Calculations on KLaFe(CN)6 (space group P-31c) with r2SCAN yield a phonon entropy Sph(50 K) of 42 J/(mol K), a phonon entropy Sph(100 K) of 110 J/(mol K), a phonon entropy Sph(200 K) of 228 J/(mol K), a phonon entropy Sph(298 K) of 324 J/(mol K), a phonon entropy Sph(600 K) of 526 J/(mol K) and a phonon entropy Sph(1000 K) of 694 J/(mol K).